Computed values

Within r²SCAN with HSE06 band edges, an interstitial lithium atom (Li_i) in carborundum (space group P6_3mc, hexagonal) (in the growth that favours it most) is found to have a formation energy with Fermi level in mid gap of 1.30 eV.